compound  symmetry  case  functional  remark  result
ZrGe2  No. 180  -  DFT (r2SCAN)  -  stiffness matrix element C33 320.2 GPa; stiffness matrix element C44 73.88 GPa; isotropic Poisson ratio (VRH) 0.196; polycrystalline longitudinal sound velocity 5.800 km/s; v_t (polycrystal) 3.566 km/s; elastic-constant Debye temperature T_D 446.1 K
Mo7La7O30  No. 148  -  r2SCAN+U  -  ρ 6.09 g cm⁻³; energy relative to the most stable decomposition products 1 meV/atom
Au4PtCr3  No. 10  +1.2% uniaxial deformation along [100]  DFT (PBEsol)  -  net spin moment 0.00 μB per atom
hexagonal Co3N  -  -2.25% (11-20) biaxial strain  DFT (r2SCAN)  doubtful  lowest zone-center optical phonon frequency (negative if imaginary) -60.67 cm-1
Pt3Rh  No. 221  +2.4% (001) biaxial strain  DFT (r2SCAN)  -  volume per atom 15.1 A^3/atom
Zn3Pt2Sc3  No. 189  -  DFT (r2SCAN)  -  volume per atom 18.1 A^3/atom
C11H17N3O4S  P-1  -  hybrid DFT (HSE06)  -  calculated direct band gap 3.45 eV; calculated band gap including spin-orbit coupling 3.41 eV
Al2RhBa  No. 63  -  DFT (r2SCAN)  -  per-atom electron population of the occupied Ba(5p) states 5.9; barycentre of the filled part of the Ba 5p band referenced to the Fermi energy -13.81 eV; per-atom electron population of the occupied Rh(4d) states 8.6; barycentre of the filled part of the Rh 4d band referenced to the Fermi energy -2.55 eV; per-atom electron population of the occupied Al(3p) states 2.4; barycentre of the filled part of the Al 3p band referenced to the Fermi energy -2.67 eV
BeTe  No. 136  -  r2SCAN+rVV10  -  formation energy -0.38 eV atom⁻¹
NbGaO4  No. 12  Se-on-O substitution (Se_O) (site 1 of 4), substitution level 1/24  hybrid DFT (HSE06)  -  calculated widest DOS gap near the Fermi level E_F 3.155 eV; calculated energy separation between the highest filled and lowest empty states 3.155 eV
Ag4BaSi2  No. 65  -  DFT (r2SCAN)  -  real part of the dielectric constant at a wavelength of 633 nm -1.3; ε″(633 nm) 12
Pd5RhHf2  No. 55  -  DFT (r2SCAN)  -  bare conduction-electron plasma energy E_p 3.71 eV; minimum unscreened ħω_p over polarizations 3.54 eV; lowest plasmon excitation energy 9.81 eV; opaque-surface solar absorptance α_sol 47 %; daylight transmission at 10 nm thickness 11 %; width of the hyperbolic region 0.00 eV